Computed values

When ZnB₂Se₄ (I4̄, #82) is calculated with r2SCAN+rVV10, the formation enthalpy is -0.3 eV atom⁻¹.

We ran MACE-MPA-0 (machine-learned potential) on TiNbN₂ (P6̄m2, #187) and found that its formation enthalpy is -1.3 eV atom⁻¹.

In the lab, Y2WO6 (P2/c) shows a formation enthalpy of -2929 kJ/mol. When Y₂WO₆ (P2/c, #13) is calculated with r2SCAN+rVV10, the formation enthalpy is -3.4 eV atom⁻¹.

When Ba2SeI2 (R-3m) is calculated with r2SCAN meta-GGA, the formation enthalpy is -2.2 eV atom⁻¹.

We ran r2SCAN+D4 on Hf2N2IBr (P21/m) and found that its formation enthalpy is -1.8 eV atom⁻¹.

When Ti₂HfCN₂ (I4/mmm, #139) is calculated with PET-OMat-S (machine-learned potential), the formation enthalpy is -1.5 eV atom⁻¹.

When TiSnO₄ (P2₁/c, #14) is calculated with DFT (PBE), the formation enthalpy is -2.2 eV atom⁻¹.

We ran DFT (PBEsol) on ordered In₀.₅Al₀.₅P₀.₅Sb₀.₅ (P3m1, #156) and found that its formation enthalpy is -0.1 eV atom⁻¹.

When Ag3CrO4Cl (P4/nmm) is calculated with r2SCAN meta-GGA, the formation enthalpy is -1.1 eV atom⁻¹.

In experiments on TiS2 (hexagonal, P-3m1), the formation enthalpy is -407.1 kJ/mol (298 K). We ran DFT (PBE) on TiS₂ (P2₁/m, #11) and found that its formation enthalpy is -1.2 eV atom⁻¹.

When NdIrPt2Be2 (P6/mmm) is calculated with r2SCAN+rVV10, the formation enthalpy is -0.9 eV atom⁻¹.

When Nb2CGa MAX phase (P63/mmc) is calculated with DFT (PBE), the formation enthalpy is -0.6 eV atom⁻¹.

When Th(CN2)2 (I4/mcm) is calculated with r2SCAN+rVV10, the formation enthalpy is -0.8 eV atom⁻¹.

We ran HSEsol on LiNbI₂Br₄ (P1, #1) and found that its formation enthalpy is -1.0 eV atom⁻¹.

We ran r2SCAN meta-GGA on BaFe₂OSe₂ (P4/mmm, #123) and found that its formation enthalpy is -1.3 eV atom⁻¹.

When TiMoC₂ (P6₃/mmc, #194) is calculated with r2SCAN meta-GGA, the formation enthalpy is -0.6 eV atom⁻¹.